Within DFT (r2SCAN), α-Sm2S3 (space group Pnma) is found to have a rms displacement along one axis at 0 K (Sm) of 0.035 Å and a rms displacement along one axis at 0 K (S) of 0.050 Å.
Within r2SCAN+U, MgMo2O5 (space group Cmcm) is found to have a rms displacement along one axis at 0 K (Mg) of 0.051 Å, a rms displacement along one axis at 0 K (Mo) of 0.031 Å and a rms displacement along one axis at 0 K (O) of 0.057 Å.
Within r2SCAN+rVV10, CdAs2 (cadmium diarsenide) (space group P4_12_12) is found to have a rms displacement along one axis at 0 K (Cd) of 0.046 Å and a rms displacement along one axis at 0 K (As) of 0.044 Å.
MgZrNi2Sb2 (space group I-42d) was studied in DFT (r2SCAN), where its rms displacement along one axis at 0 K (Mg) equals 0.057 Å, its rms displacement along one axis at 0 K (Zr) equals 0.034 Å, its rms displacement along one axis at 0 K (Ni) equals 0.041 Å and its rms displacement along one axis at 0 K (Sb) equals 0.033 Å.
Cu3WO6 (space group Pa-3) was studied in DFT (r2SCAN), where its rms displacement along one axis at 0 K (Cu) equals 0.047 Å, its rms displacement along one axis at 0 K (W) equals 0.028 Å and its rms displacement along one axis at 0 K (O) equals 0.055 Å.
Within DFT (r2SCAN), SrMg2O3 (space group Immm) is found to have a rms displacement along one axis at 0 K (Sr) of 0.040 Å, a rms displacement along one axis at 0 K (Mg) of 0.047 Å and a rms displacement along one axis at 0 K (O) of 0.056 Å.
Within DFT (r2SCAN), Eu2BN2Br (space group R-3m) is found to have a rms displacement along one axis at 0 K (Eu) of 0.039 Å, a rms displacement along one axis at 0 K (B) of 0.062 Å, a rms displacement along one axis at 0 K (N) of 0.063 Å and a rms displacement along one axis at 0 K (Br) of 0.049 Å.
Within DFT (r2SCAN), Ca2HfSnN4 (space group P2/m) is found to have a rms displacement along one axis at 0 K (Ca) of 0.044 Å, a rms displacement along one axis at 0 K (Hf) of 0.029 Å, a rms displacement along one axis at 0 K (Sn) of 0.032 Å and a rms displacement along one axis at 0 K (N) of 0.054 Å.